At the r²SCAN+rVV10 level, a-Al25.5Y11Si5.9O39.1N18.4 (remark: a learned potential made the glass; this method failed its lab check; its conductivities tend to be low) shows an Allen–Feldman thermal conductivity κ_AF at room temperature of 1.03 W/mK and a thermal diffusivity at room temperature of 0.452 mm²/s.